First-principles data

| crystal | space group | method | result |
|---|---|---|---|
| titanium vanadium silicide Ti5V5Si6 | Amm2 | r²SCAN | average Bader volume of Ti 11.4 Å³; average Bader volume of V 10.8 Å³; average Bader volume of Si 18.9 Å³ |
| Ca-Pt compound Ca2Pt | Fm-3m | r²SCAN | average Bader volume of Ca 16.4 Å³; average Bader volume of Pt 50.6 Å³ |
| Sr4MgAg | P21/m | r²SCAN | average Bader volume of Sr 29.6 Å³; average Bader volume of Mg 72.6 Å³; average Bader volume of Ag 56.8 Å³ |
| Sr-In-Bi compound Sr3In4Bi4 | Immm | r2SCAN+rVV10 | average Bader volume of Sr 22.5 Å³; average Bader volume of In 29.9 Å³; average Bader volume of Bi 44.2 Å³ |